NbRuZn4 [F-43m] by r2SCAN => hull distance 72 meV atom⁻¹, cohesive energy of the solid 3.25 eV/atom, total DOS at the Fermi energy 0.47 per eV per atom, bare electronic specific heat coefficient γ 6.72 mJ/(mol K²), ρ 9.15 g/cm^3
PdPt9Sb2 [P4/mmm] by r2SCAN => hull distance 59 meV atom⁻¹, cohesive energy of the solid 5.16 eV/atom, total DOS at the Fermi energy 0.69 per eV per atom, bare electronic specific heat coefficient γ 19.4 mJ/(mol K²), ρ 18.05 g/cm^3, spin-orbit-corrected formation energy per atom -0.106 eV/atom
LaP4ScY2 [P2/m] by r2SCAN => hull distance 71 meV atom⁻¹, cohesive energy of the solid 5.46 eV/atom, total DOS at the Fermi energy 0.07 per eV per atom, bare electronic specific heat coefficient γ 1.36 mJ/(mol K²), ρ 4.34 g/cm^3
SrSc5Al3 [P63/mcm] by r2SCAN => hull distance 148 meV atom⁻¹, cohesive energy of the solid 3.84 eV/atom, total DOS at the Fermi energy 0.84 per eV per atom, bare electronic specific heat coefficient γ 17.82 mJ/(mol K²), ρ 3.14 g/cm^3
La8P3SbTe4 [R-3m] by r2SCAN+rVV10 => hull distance 16 meV atom⁻¹, cohesive energy of the solid 5.43 eV/atom, total DOS at the Fermi energy 0.41 per eV per atom, bare electronic specific heat coefficient γ 15.4 mJ/(mol K²), ρ 6.05 g/cm^3, spin-orbit-corrected formation energy per atom -1.848 eV/atom
MgZr2Ru5Si2 [P4/mbm] by r2SCAN => hull distance 34 meV atom⁻¹, cohesive energy of the solid 6.02 eV/atom, total DOS at the Fermi energy 0.47 per eV per atom, bare electronic specific heat coefficient γ 11.1 mJ/(mol K²), ρ 8.34 g/cm^3
GaSi3Sr2 [Pmm2] by r2SCAN => hull distance 26 meV atom⁻¹, cohesive energy of the solid 3.87 eV/atom, total DOS at the Fermi energy 0.39 per eV per atom, bare electronic specific heat coefficient γ 5.58 mJ/(mol K²), ρ 3.92 g/cm^3
Ba6SrMg [I4/mmm] by r2SCAN => hull distance 61 meV atom⁻¹, cohesive energy of the solid 1.94 eV/atom, total DOS at the Fermi energy 0.78 per eV per atom, bare electronic specific heat coefficient γ 14.72 mJ/(mol K²), ρ 3.30 g/cm^3